Calculated properties

Cs2CeInCl6 in Pmmn / r2SCAN+U / centroid of the occupied In 5s PDOS (E_VBM = 0) -2.50 eV / number of 5p electrons per indium atom in filled states 0.7 / number of 3p electrons per chlorine atom in filled states 5.5 / centroid of the occupied Cl 3p PDOS (E_VBM = 0) -3.10 eV
TiTeSe4 in C2/m / r2SCAN+rVV10 / centroid of the occupied Se 4p PDOS (E_VBM = 0) -3.15 eV
HgInS in C2/m / r2SCAN+rVV10 / centroid of the occupied S 3p PDOS (E_VBM = 0) -3.17 eV
HgGa2Br8 in C2/c / r2SCAN+rVV10 / centroid of the occupied Br 4p PDOS (E_VBM = 0) -1.51 eV
spinel Lu2CdSe4 / r2SCAN+rVV10 / centroid of the occupied Se 4p PDOS (E_VBM = 0) -2.03 eV
Rb2SnTeS5 in Cmc21 / r2SCAN+rVV10 / centroid of the occupied Te 5s PDOS (E_VBM = 0) -11.31 eV / number of 5p electrons per tellurium atom in filled states 3.0 / number of 3p electrons per sulfur atom in filled states 4.8 / centroid of the occupied S 3p PDOS (E_VBM = 0) -1.97 eV
CsSnS3 in P-1 / r2SCAN+rVV10 / centroid of the occupied S 3p PDOS (E_VBM = 0) -1.98 eV
GeVTe4 in Cmc2_1 / r2SCAN+rVV10 / centroid of the occupied Te 5s PDOS (E_VBM = 0) -11.17 eV / number of 5p electrons per tellurium atom in filled states 4.2 / centroid of the occupied Te 5p PDOS (E_VBM = 0) -2.84 eV
Cs2Pb2Se3 in C2/c / r2SCAN+rVV10 / centroid of the occupied Se 4p PDOS (E_VBM = 0) -1.76 eV